Computed values

| Formula | Space group | Method | Result |
|---|---|---|---|
| NbNiSi | F-43m | GGA-PBE | cell volume V (12 atoms) 183.0 Å³; volume per atom 15.25 Å³ |
| tetragonal W$_2$B | I4/mcm | PET-MAD-S 1.6 (machine-learned potential) | cell volume V (12 atoms) 147.5 Å³ |
| tetragonal SnZnO$_2$ | P4mm | DFT-LDA | cell volume V 64.45 Å³; number of formula units Z 1 |
| SnSi4Ge5 | Cm | PET-OMAD-S (machine-learned potential) | cell volume V 449.3 Å³; number of formula units Z 2; volume per atom 22.46 Å³ |
| rhombohedral ZrTa$_3$O$_6$ | R-3 | GGA-PBEsol | cell volume V (hexagonal axes, Z = 6) 829.7 Å³ |
| HgCdSeTe | Pmm2 | Stillinger-Weber (force field) | cell volume V 123.1 Å³; number of atoms in the cell 4 |
| monoclinic ScNbO$_4$ | C2/m | GGA-PBEsol | cell volume V (Z = 4) 325.7 Å³; volume per atom 13.57 Å³ |
| AgTa3S6 | P63/mcm | r²SCAN | cell volume V 396.6 Å³; number of formula units Z 2 |
| tetragonal Mg$_2$CdZnO$_4$ | P-4m2 | BLYP | cell volume V 109.2 Å³; number of formula units Z 1; volume per atom 13.65 Å³ |
| tetragonal LiScGe | P4/nmm | r²SCAN | cell volume V (Z = 2) 107.5 Å³; volume per atom 17.92 Å³ |
| cubic Ru$_2$MnGe | Fm-3m | revPBE | cell volume V 219.2 Å³; number of formula units Z 4 |
| hexagonal Hf$_3$Sn | P6$_3$/mmc | r²SCAN | cell volume V 171.1 Å³; number of atoms in the cell 8 |
| tetragonal Mn$_3$B | P4$_2$/n | r²SCAN | cell volume V 329.0 Å³; number of atoms in the cell 32 |
| orthorhombic K$_2$AuBr$_2$Cl$_2$ | Cmmm | optB86b-vdW | cell volume V 425.8 Å³; number of formula units Z 2; volume per atom 30.41 Å³ |
| CuPt-ordered GaAs$_{0.5}$P$_{0.5}$ | R3m | r²SCAN | cell volume V (hexagonal axes) 257.6 Å³; number of atoms in the cell 12 |
| cubic KAg$_3$TiSe$_4$ | P-43m | GAM | cell volume V (Z = 1) 287.7 Å³; volume per atom 31.97 Å³ |
| BaSn2AsN | P-3m1 | r²SCAN | cell volume V 341.2 Å³; number of formula units Z 2 |
| rhombohedral RbK2ScBr6 | R3 | r²SCAN | cell volume V (hexagonal axes) 1135 Å³; number of atoms in the cell 30; volume per atom 37.85 Å³ |
| CoMn2F6 | C2/c | r2SCAN+U | cell volume V (Z = 4) 400.0 Å³ |
| tetragonal ZrIrNiSi$_2$ | I-4m2 | HSE | cell volume V 143.6 Å³; number of atoms in the cell 10 |
| monoclinic Ba$_2$B$_6$O$_9$(OH)$_4$ | P2$_1$ | HSEsol | cell volume V 483.0 Å³; number of atoms in the cell 50; volume per atom 9.660 Å³ |
| rhombohedral K$_2$MnVCl$_6$ | R-3 | r2SCAN+U | cell volume V (hexagonal axes) 740.1 Å³; number of atoms in the cell 30; volume per atom 24.67 Å³ |
| monoclinic BeAlSiO$_3$N | P2$_1$/m | GGA-PBEsol | cell volume V 139.7 Å³; number of atoms in the cell 14 |
| monoclinic TiSi$_2$O$_6$ | C2 | DFT-LDA | cell volume V 248.5 Å³; number of formula units Z 2; volume per atom 13.81 Å³ |